formula & case & method & remark & three-dimensional diffusion barrier [eV] \\
\hline
3C-SiC & migration of the Ca interstitial, q = +2 & RPA+ on HSE06's orbitals & this method missed its lab check & 1.26 \\